Computed values

[r²SCAN with HSE06 band edges] RuP₃ (P-1), O at the P position (OP), most favourable growth environment for this defect, position 2i, (x, y, z) = (0.18, 0.05, 0.94) (remark: further charges may be stable): defect formation energy of the +1 charge state for E_F at the valence band edge = 0.98 eV, defect formation energy of the 0 charge state for E_F at the valence band edge = 2.27 eV
[r²SCAN+rVV10 with HSE06 band edges] 4H-SnS2 (P63mc), Sn vacancy, in the growth that favours it most: defect formation energy of the -2 charge state for E_F at the valence band edge = 6.54 eV, defect formation energy of the -3 charge state for E_F at the valence band edge = 9.43 eV, defect formation energy of the -4 charge state for E_F at the valence band edge = 11.82 eV